Simulation summary

[r2SCAN meta-GGA] HfCu2Ga3 (#65): mean interband ε2 from 800 to 2500 nm = 25
[r2SCAN meta-GGA] Ra2MgTeO6 (#225): highest NQR line (O) = 2.31 MHz